Simulation summary

formula; symmetry; functional; calculated band gap [eV]
strontium osmium fluoride (SrOs₂F₁₁); I4/mcm, tetragonal; HSE06; 0.6